r2SCAN gives Er$_{3}$Pt$_{4}$ (R-3) (remark: 4f levels left out) an energy above the convex hull of 0.0 meV atom⁻¹, a density of states at the Fermi level of 0.33 per eV per atom, an unrenormalised electronic heat capacity coefficient of 5.39 mJ/(mol K²), a mass density of 15.39 g/cm3 and an E$_{form}$ (SOC) of -1.352 eV per atom.
r2SCAN predicts that WFeNi$_{2}$ (I-4m2) has an energy above the convex hull of 188 meV atom⁻¹, an energy of cohesion of 5.39 eV per atom, a density of states at the Fermi level of 0.88 per eV per atom, an unrenormalised electronic heat capacity coefficient of 8.28 mJ/(mol K²), a mass density of 12.51 g/cm3 and an E$_{form}$ (SOC) of 0.102 eV per atom.
r2SCAN gives LaY4Al5 (P4/mmm) an energy above the convex hull of 49 meV atom⁻¹, an energy of cohesion of 4.26 eV per atom, a density of states at the Fermi level of 0.35 per eV per atom, an unrenormalised electronic heat capacity coefficient of 8.2 mJ/(mol K²) and a mass density of 4.32 g/cm3.
r2SCAN predicts that Mg6Rh5In (Immm) has an energy above the convex hull of 6 meV atom⁻¹, an energy of cohesion of 3.81 eV per atom, a density of states at the Fermi level of 0.24 per eV per atom, an unrenormalised electronic heat capacity coefficient of 6.7 mJ/(mol K²) and a mass density of 6.91 g/cm3.
r2SCAN predicts that Y$_{2}$Ru$_{3}$Cu (R-3m) has an energy above the convex hull of 13 meV atom⁻¹, an energy of cohesion of 5.46 eV per atom, a density of states at the Fermi level of 0.83 per eV per atom, an unrenormalised electronic heat capacity coefficient of 11.76 mJ/(mol K²) and a mass density of 8.70 g/cm3.
r2SCAN gives PdCu$_{8}$ (I4/mmm) an energy above the convex hull of 0.0 meV atom⁻¹, an energy of cohesion of 3.96 eV per atom, a density of states at the Fermi level of 0.27 per eV per atom, an unrenormalised electronic heat capacity coefficient of 5.76 mJ/(mol K²) and a mass density of 9.57 g/cm3.
r2SCAN gives MnCo$_{2}$Ni$_{8}$ (C2/m) an energy above the convex hull of 24 meV atom⁻¹, an energy of cohesion of 4.60 eV per atom, a density of states at the Fermi level of 0.78 per eV per atom, an unrenormalised electronic heat capacity coefficient of 20.2 mJ/(mol K²) and a mass density of 8.97 g/cm3.
r2SCAN predicts that Zr2CBi (R-3m) has an energy above the convex hull of 48 meV atom⁻¹, an energy of cohesion of 6.03 eV per atom, a density of states at the Fermi level of 0.49 per eV per atom, an unrenormalised electronic heat capacity coefficient of 4.64 mJ/(mol K²), a mass density of 8.80 g/cm3 and an E$_{form}$ (SOC) of -0.699 eV per atom.
r2SCAN predicts that CuRuO$_{3}$ (Im-3) has an energy above the convex hull of 94 meV atom⁻¹, an energy of cohesion of 4.67 eV per atom, a density of states at the Fermi level of 0.25 per eV per atom, an unrenormalised electronic heat capacity coefficient of 2.95 mJ/(mol K²) and a mass density of 7.05 g/cm3.
r2SCAN gives Eu2MgMoO6 (C2/m) an energy above the convex hull of 0.0 meV atom⁻¹, an energy of cohesion of 5.80 eV per atom, a density of states at the Fermi level of 0.37 per eV per atom, an unrenormalised electronic heat capacity coefficient of 8.7 mJ/(mol K²) and a mass density of 7.15 g/cm3.
r2SCAN predicts that Mg6RhPt5 (Cmmm) has an energy above the convex hull of 8 meV atom⁻¹, an energy of cohesion of 4.52 eV per atom, a density of states at the Fermi level of 0.23 per eV per atom, an unrenormalised electronic heat capacity coefficient of 6.4 mJ/(mol K²), a mass density of 11.09 g/cm3 and an E$_{form}$ (SOC) of -0.813 eV per atom.
r2SCAN predicts that Y6CoPt2 (P21/c) has an energy above the convex hull of 63 meV atom⁻¹, an energy of cohesion of 5.17 eV per atom, a density of states at the Fermi level of 0.81 per eV per atom, an unrenormalised electronic heat capacity coefficient of 17.19 mJ/(mol K²), a mass density of 6.98 g/cm3 and an E$_{form}$ (SOC) of -0.623 eV per atom.
r2SCAN predicts that LaAcPd$_{2}$P$_{2}$ (P-3m1) has an energy above the convex hull of 1 meV atom⁻¹, an energy of cohesion of 5.15 eV per atom, a density of states at the Fermi level of 0.14 per eV per atom, an unrenormalised electronic heat capacity coefficient of 1.92 mJ/(mol K²), a mass density of 8.08 g/cm3 and an E$_{form}$ (SOC) of -1.411 eV per atom.
r2SCAN gives MgPt$_{4}$Zn$_{3}$ (I4/mmm) an energy above the convex hull of 0.0 meV atom⁻¹, an energy of cohesion of 4.32 eV per atom, a density of states at the Fermi level of 0.21 per eV per atom, an unrenormalised electronic heat capacity coefficient of 4.00 mJ/(mol K²), a mass density of 14.39 g/cm3 and an E$_{form}$ (SOC) of -0.678 eV per atom.
r2SCAN predicts that Sc$_{3}$Ag$_{4}$Si$_{4}$ (Immm) has an energy above the convex hull of 73 meV atom⁻¹, an energy of cohesion of 4.24 eV per atom, a density of states at the Fermi level of 0.24 per eV per atom, an unrenormalised electronic heat capacity coefficient of 6.2 mJ/(mol K²) and a mass density of 5.83 g/cm3.
r2SCAN predicts that Ta$_{2}$Fe$_{3}$Ge (P6$_{3}$/mmc) has an energy above the convex hull of 0.0 meV atom⁻¹, an energy of cohesion of 5.87 eV per atom, a density of states at the Fermi level of 0.88 per eV per atom, an unrenormalised electronic heat capacity coefficient of 12.54 mJ/(mol K²), a mass density of 12.22 g/cm3 and an E$_{form}$ (SOC) of -0.244 eV per atom.